Computed values

r²SCAN+rVV10 gives perovskite ScCrO₃ a D_calc of 4.89 g cm⁻³, a decomposition energy ΔEd (compound minus competing phases) of 11 meV per atom and an energy of cohesion of 6.49 eV/atom.

r²SCAN+rVV10 predicts that Cr2RhVS6 [R-3] has a D_calc of 4.39 g cm⁻³ and an energy of cohesion of 4.66 eV/atom.

r²SCAN+D4 predicts that HgBr₂ [Cmc2₁] has a D_calc of 6.08 g cm⁻³ and a decomposition energy ΔEd (compound minus competing phases) of -135 meV per atom. When HgBr2 (Cmc21) is measured, the density is 6.1 g/cm³.

r2SCAN meta-GGA gives CaNi₂B₂N [I4/mmm] a D_calc of 5.12 g cm⁻³, a decomposition energy ΔEd (compound minus competing phases) of 26 meV per atom, an energy of cohesion of 5.50 eV/atom and an electronic DOS g(EF) of 0.44 per eV per atom.

r2SCAN meta-GGA gives NaAgHfF₆ [P6̄] a D_calc of 6.59 g cm⁻³ and an energy of cohesion of 4.94 eV/atom.

r²SCAN+rVV10 gives Tl2PdBr4 [P4/mmm] a D_calc of 5.95 g cm⁻³ and an energy of cohesion of 2.87 eV/atom.

DFT (PBE) gives KCrS2 [R-3m] a D_calc of 3.12 g cm⁻³ and an energy of cohesion of 3.73 eV/atom.

r2SCAN meta-GGA gives CuIrO4 [Cmmm] a D_calc of 8.66 g cm⁻³, an energy of cohesion of 4.47 eV/atom and an electronic DOS g(EF) of 0.402 per eV per atom.